{"formula": "Ta2FeNiGe2", "sg": "Pmn21", "xc": "r²SCAN", "cell volume [Å³]": 169.9, "number of formula units Z": 2}
{"formula": "cubic perovskite lanthanum aluminate", "xc": "r²SCAN", "cell volume V [Å³]": 54.17, "number of formula units Z": 1, "volume per atom [Å³]": 10.83}
{"formula": "SnCdAg₂TeS₂Se", "sg": "Cm", "xc": "DFT-LDA", "volume of the unit cell (Z = 2) [Å³]": 413.8}
{"formula": "Tl4CdNb2O8", "sg": "C2/m", "xc": "HSE", "cell volume V (90 atoms) [Å³]": 1987, "volume per atom [Å³]": 22.08}
{"formula": "titanium(III) oxychloride (TiOCl)", "sg": "Pmmn", "xc": "revPBE+D3", "cell volume [Å³]": 93.60, "number of atoms in the cell": 6}
{"formula": "tin disulfide (SnS₂)", "sg": "Fd3̄m", "xc": "MACE-MPA-0+D3(BJ) (machine-learned potential)", "unit cell volume (Z = 16) [Å³]": 1091}
{"formula": "body-centered cubic niobium", "xc": "vdW-DF-cx", "conventional cell volume [Å³]": 35.64, "number of atoms in the cell": 2}
{"formula": "Nb18Mo2O51", "sg": "C2/m", "xc": "GGA-PBEsol", "cell volume [Å³]": 2029, "number of formula units Z": 2}